Q: What does DFT (r2SCAN) give for Li4Sc3US8 (R-3m)?
A: The electrons per atom (filled shells, Sc 3d) is 1.6, the electrons per atom (filled shells, U 6d) is 2.4, the electrons per atom (filled shells, U 5f) is 3.0, the band centre from the Fermi level (filled shells, U 5f) is -0.98 eV, the electrons per atom (filled shells, S 3p) is 4.9 and the band centre from the Fermi level (filled shells, S 3p) is -4.09 eV.

Q: What does r2SCAN+rVV10 give for La3RhSe2 (I4/mmm, No. 139)?
A: The electrons per atom (filled shells, Se 4p) is 4.5 and the band centre from the Fermi level (filled shells, Se 4p) is -4.29 eV.

Task: estimate the r2SCAN+rVV10 result for Tl2TeOF4 (Cmcm, No. 63).
Answer: electrons per atom (filled shells, Tl 6s) 1.9, band centre from the valence band top (filled shells, Tl 6s) -2.20 eV, electrons per atom (filled shells, Tl 6p) 0.5, band centre from the valence band top (filled shells, Tl 6p) -3.22 eV, electrons per atom (filled shells, Te 5s) 1.4 and band centre from the valence band top (filled shells, Te 5s) -7.80 eV

Task: estimate the DFT (r2SCAN) result for CoSnS (P21/c, No. 14).
Answer: electrons per atom (filled shells, Co 3d) 7.9, band centre from the valence band top (filled shells, Co 3d) -1.87 eV, electrons per atom (filled shells, Sn 5s) 1.5, band centre from the valence band top (filled shells, Sn 5s) -7.09 eV, electrons per atom (filled shells, Sn 5p) 2.4 and band centre from the valence band top (filled shells, Sn 5p) -3.62 eV

Task: estimate the DFT (r2SCAN) result for Ag3ZnAl3 (R3m, No. 160).
Answer: electrons per atom (filled shells, Ag 4d) 9.7, band centre from the Fermi level (filled shells, Ag 4d) -5.94 eV, electrons per atom (filled shells, Zn 3d) 9.9, band centre from the Fermi level (filled shells, Zn 3d) -8.03 eV, electrons per atom (filled shells, Al 3p) 2.6 and band centre from the Fermi level (filled shells, Al 3p) -3.93 eV

Q: What does r2SCAN+rVV10 give for C8H8ClNO2 (P21, No. 4)?
A: The electrons per atom (filled shells, C 2p) is 2.6, the band centre from the valence band top (filled shells, C 2p) is -5.63 eV, the electrons per atom (filled shells, H 1s) is 0.6, the band centre from the valence band top (filled shells, H 1s) is -6.49 eV, the electrons per atom (filled shells, O 2p) is 4.4 and the band centre from the valence band top (filled shells, O 2p) is -4.70 eV.

Q: What does DFT (r2SCAN) give for Cs2RhU3O12 (R-3m, No. 166)?
A: The electrons per atom (filled shells, Cs 5p) is 5.9, the band centre from the valence band top (filled shells, Cs 5p) is -7.32 eV, the electrons per atom (filled shells, Rh 4d) is 6.8, the band centre from the valence band top (filled shells, Rh 4d) is -3.24 eV, the electrons per atom (filled shells, U 6d) is 1.7 and the band centre from the valence band top (filled shells, U 6d) is -3.86 eV.

Q: What does DFT (r2SCAN) give for SrScAsH2 (Cmcm, No. 63)?
A: The electrons per atom (filled shells, H 1s) is 1.5 and the band centre from the Fermi level (filled shells, H 1s) is -3.84 eV.

Task: estimate the r2SCAN+U result for Fe5(PO4)2(P2O7)2 (P21, No. 4).
Answer: electrons per atom (filled shells, Fe 3d) 5.7, band centre from the valence band top (filled shells, Fe 3d) -6.72 eV, electrons per atom (filled shells, P 3p) 1.1, band centre from the valence band top (filled shells, P 3p) -7.13 eV, electrons per atom (filled shells, O 2p) 5.1 and band centre from the valence band top (filled shells, O 2p) -4.86 eV

Q: What does DFT (r2SCAN) give for La3NiRh2InSn2 (Amm2, No. 38)?
A: The electrons per atom (filled shells, Rh 4d) is 8.4, the band centre from the Fermi level (filled shells, Rh 4d) is -2.14 eV, the electrons per atom (filled shells, In 5s) is 1.2, the band centre from the Fermi level (filled shells, In 5s) is -5.46 eV, the electrons per atom (filled shells, In 5p) is 2.1 and the band centre from the Fermi level (filled shells, In 5p) is -2.31 eV.

Task: estimate the DFT (r2SCAN) result for LaPd2PtSi (I4mm, No. 107).
Answer: electrons per atom (filled shells, La 5d) 2.0, band centre from the Fermi level (filled shells, La 5d) -3.19 eV, electrons per atom (filled shells, La 4f) 0.2, band centre from the Fermi level (filled shells, La 4f) -2.52 eV, electrons per atom (filled shells, Pd 4d) 9.3 and band centre from the Fermi level (filled shells, Pd 4d) -3.53 eV

Task: estimate the DFT (r2SCAN) result for TiSn4O10 (P-1).
Answer: electrons per atom (filled shells, O 2p) 5.0 and band centre from the valence band top (filled shells, O 2p) -2.54 eV

Q: What does r2SCAN+U give for La3VO6 (Cmc21)?
A: The electrons per atom (filled shells, La 5d) is 1.1, the band centre from the valence band top (filled shells, La 5d) is -4.41 eV, the electrons per atom (filled shells, La 4f) is 0.2, the band centre from the valence band top (filled shells, La 4f) is -3.51 eV, the electrons per atom (filled shells, V 3d) is 3.2 and the band centre from the valence band top (filled shells, V 3d) is -2.54 eV.

Q: What does r2SCAN+rVV10 give for C20H24CoN14O4 (P-1, No. 2)?
A: The electrons per atom (filled shells, Co 3d) is 7.2, the band centre from the valence band top (filled shells, Co 3d) is -1.73 eV, the electrons per atom (filled shells, C 2p) is 2.7, the band centre from the valence band top (filled shells, C 2p) is -5.82 eV, the electrons per atom (filled shells, O 2p) is 5.0 and the band centre from the valence band top (filled shells, O 2p) is -5.22 eV.

Task: estimate the DFT (r2SCAN) result for MgPt2B (P6222, No. 180).
Answer: electrons per atom (filled shells, Pt 5d) 9.0, band centre from the Fermi level (filled shells, Pt 5d) -3.73 eV, electrons per atom (filled shells, B 2p) 2.7 and band centre from the Fermi level (filled shells, B 2p) -4.71 eV

Task: estimate the DFT (r2SCAN) result for K6U5O15(AsO4)2 (P21/c, No. 14).
Answer: electrons per atom (filled shells, K 3p) 6.0, band centre from the valence band top (filled shells, K 3p) -11.60 eV, electrons per atom (filled shells, U 6d) 1.7, band centre from the valence band top (filled shells, U 6d) -3.41 eV, electrons per atom (filled shells, U 5f) 2.5 and band centre from the valence band top (filled shells, U 5f) -2.00 eV